Simulation summary

We ran r²SCAN on CaRhPdAl5 (Imm2) and found that its minimum Rh–Al interatomic distance is 2.37 Å, its minimum Pd–Al interatomic distance is 2.41 Å and its minimum Ca–Pd interatomic distance is 3.20 Å.
We ran r²SCAN on CrCm6Si2S14 (P3) and found that its minimum Si–S interatomic distance is 2.09 Å, its minimum Cr–S interatomic distance is 2.55 Å and its minimum Cm–S interatomic distance is 2.78 Å.
We ran r²SCAN on PuULi<sub>2</sub>N<sub>4</sub> (#119) and found that its minimum U–N interatomic distance is 2.19 Å, its minimum Li–N interatomic distance is 2.21 Å and its minimum Pu–N interatomic distance is 2.26 Å.
We ran r2SCAN+rVV10 on ScTbTl<sub>2</sub>Te<sub>4</sub> (#10) and found that its minimum Sc–Te interatomic distance is 2.97 Å, its minimum Tb–Te interatomic distance is 3.07 Å and its minimum Tl–Te interatomic distance is 3.37 Å.
When Mn<sub>3</sub>Y<sub>3</sub>S<sub>8</sub> (#166) is calculated with r²SCAN, the minimum Mn–S interatomic distance is 2.40 Å and the minimum Y–S interatomic distance is 2.69 Å.
We ran r²SCAN on LaIrCu (Imma) and found that its d<sub>NN</sub>(Cu–Cu) is 2.51 Å, its minimum Ir–Cu interatomic distance is 2.71 Å and its minimum La–Ir interatomic distance is 3.04 Å.
When Th2(CN2)N2 (I4/mmm) is calculated with r²SCAN, the minimum C–N interatomic distance is 1.24 Å and the minimum Th–N interatomic distance is 2.30 Å.
We ran r²SCAN on ordered W<sub>0.25</sub>Mo<sub>0.75</sub>Fe<sub>2</sub> (#156) and found that its d<sub>NN</sub>(Fe–Fe) is 2.36 Å, its minimum Mo–Fe interatomic distance is 2.78 Å and its minimum W–Fe interatomic distance is 2.78 Å.
When Cu<sub>2</sub>AgRbI<sub>4</sub> (#23) is calculated with r2SCAN+rVV10, the minimum Cu–I interatomic distance is 2.44 Å, the minimum Ag–I interatomic distance is 2.85 Å and the minimum Rb–I interatomic distance is 3.68 Å.
When Na2W4O13 (C2/m) is calculated with r²SCAN, the minimum W–O interatomic distance is 1.73 Å and the minimum Na–O interatomic distance is 2.33 Å.
We ran r2SCAN+rVV10 on ordered Hg<sub>0.5</sub>Zn<sub>0.5</sub>Te (#26) and found that its minimum Zn–Te interatomic distance is 2.63 Å and its minimum Hg–Te interatomic distance is 2.81 Å.
When Sn<sub>2</sub>CaCs<sub>2</sub>S<sub>4</sub> (#12) is calculated with r2SCAN+rVV10, the minimum Sn–S interatomic distance is 2.51 Å, the minimum Ca–S interatomic distance is 2.83 Å and the minimum Cs–S interatomic distance is 3.46 Å.